Simulation summary

Q: What does DFT-r2SCAN give for CuIn4IrSr2 (space group Amm2)?
A: The position of the reflectivity dip is 560 nm and the minimum reflectance of the dip is 48 %.

Q: What does DFT-r2SCAN give for FPSr (space group Cmcm)?
A: The position of the reflectivity dip is 450 nm and the minimum reflectance of the dip is 9 %.